First-principles data

tetragonal Mg5RhZn in P4/mmm by DFT-LDA => E_f -0.2 eV/atom
monoclinic Nb3VO8 in Cm by r²SCAN+U => G-modulus 53.9 GPa, tensile modulus 145 GPa, Poisson ratio 0.34, density 4.76 g/cm³, bulk modulus (K) 147 GPa, A_U 1.1
monoclinic Y4BiSeS2 in P2/m by DFT (r2SCAN) => N(E_F) including spin-orbit coupling 0.35 per eV per atom
Mn3CoSi4 in R3 by OFR2 => density 6.33 g/cm³, N(E_F) 0.15 per eV per atom
Zr8C5N3 in R-3m by DFT (r2SCAN) => ε_2 at 3 eV excluding the intraband (Drude) term 9.2, ε_2 at 5 eV excluding the intraband (Drude) term 10
tetragonal Zr3Ti2Zn in P4/mmm by DFT (PBEsol) => theoretical band gap 0.0 eV
BaSn2S3 in Pm by r²SCAN+rVV10 => electron effective mass m_e* along the b direction 0.32 m_0, electron effective mass along a direction 10° from [001] 0.44 m_0, effective electron mass at 10° to the a* axis 1.0 m_0
monoclinic HoErO2Se in P21/m by DFT (r2SCAN) => cell volume per atom 18 Å³ per atom